First-principles data

compound, symmetry, functional, remark, total spin moment [μB per formula unit]
KRuO3, R-3c, r2SCAN+rVV10, -, 0.00
PrThPd6, P4/mmm, DFT (r2SCAN), 4f moments left out, 0.00
PbTi2ZrO6, R32, DFT (PBE), another spin order may be lower, 1.91
BaMn2NP, Cmcm, hybrid DFT (HSE06), not the ground state, 6.30
FeB-type MnB, Pnma, hybrid DFT (HSE06), -, 3.12
Sr4CaSi2, C2/m, DFT (r2SCAN), the magnetic order is undecided, 0.13
PdBe7Sn8As16, I-4, r2SCANh, -, 0.44
La4Cu6MnS10, P-1, DFT (PBE), in its own antiferromagnetic order, 0.00
Na2LiVH6, Fm-3m, DFT (r2SCAN), another spin order may be lower, 2.0
SrGa2O4, Pnma, DFT (r2SCAN), -, 0.00
ZrPt2Cu, Pmmn, DFT (r2SCAN), -, 0.00
K4SCl2, I41/amd, r2SCAN+rVV10, -, 0.00
CrNi6Pb, P4/mmm, AM05, another spin order may be lower, 1.78
Tl2FeGaSe4, Cm, r2SCAN+rVV10, -, 0.00
LiP3H2, P6122, HSEsol, -, 0.00
Ta2Fe3Mn, R-3m, DFT (PBEsol), doubtful, 0.88
PuIn, P4/mmm, DFT (PBEsol), other calculations of this phase find no net moment, 5.65
Sr7PbO8, Fm-3m, r2SCAN+rVV10, -, 0.00
Cs2FeCl4, I4/mmm, DFT-LDA, other calculations of this phase find no net moment, 4.00
Co4PtNi8, C2/m, hybrid DFT (HSE06), -, 14.46
GdY3(PO4)4, Cm, DFT (r2SCAN), -, 7.00
Cd2Te3O8, C2/c, DFT (r2SCAN), -, 0.00
Ti2MnFe, Fm-3m, DFT (r2SCAN), -, 1.9
MnCoSe2, P-4m2, rVV10, doubtful; other calculations of this phase find no net moment, 1.46